Computed values

Sc2CuGeO5 [P3m1, no. 156] was studied in r²SCAN+rVV10, where its cell volume equals 106.7 Å³, its number of atoms in the cell equals 9 and its volume per atom equals 11.86 Å³.